Calculated properties

| crystal | space group | theory | result |
|---|---|---|---|
| GaInN2 | P-4m2 | DFT-PBEsol | lowest optical phonon frequency at Γ (imaginary shown as negative) 146.0 cm-1; mean coefficient of linear thermal expansion at T = 300 K 4.052 ppm/°C; mode-averaged Grüneisen parameter at T = 300 K 0.817; heat capacity at 300 K under constant pressure 75.52 J/(mol K); absolute entropy at 298.15 K 79.24 J/(mol K) |
| D022 NbGa3 | - | DFT-PBEsol | lowest optical phonon frequency at Γ (imaginary shown as negative) 90.27 cm-1; mean coefficient of linear thermal expansion at T = 300 K 11.10 ppm/°C; α⊥c(300 K) 10.61 ppm/°C; linear thermal expansivity along c at 300 K 12.09 ppm/°C; mode-averaged Grüneisen parameter at T = 300 K 1.810; heat capacity at 300 K under constant pressure 96.32 J/(mol K) |
| cesium palladium carbide Cs2PdC2 | P-3m1 | PET-OMAD-S (machine-learned potential) | lowest optical phonon frequency at Γ (imaginary shown as negative) 24.88 cm-1; mean coefficient of linear thermal expansion at T = 300 K 24.69 ppm/°C; α⊥c(300 K) 41.09 ppm/°C; linear thermal expansivity along c at 300 K -8.112 ppm/°C; mode-averaged Grüneisen parameter at T = 300 K 1.428; heat capacity at 300 K under constant pressure 109.75 J/(mol K) |
| CaScGeH | P-6m2 | DFT-PBEsol | lowest optical phonon frequency at Γ (imaginary shown as negative) 93.20 cm-1; mean coefficient of linear thermal expansion at T = 300 K 11.99 ppm/°C; mode-averaged Grüneisen parameter at T = 300 K 1.124; heat capacity at 300 K under constant pressure 83.24 J/(mol K); absolute entropy at 298.15 K 109.80 J/(mol K) |